First-principles data

Ba6PdGe14Si9O54 [P3] was studied in HSE06, where its calculated SOC-corrected band gap equals 4.23 eV.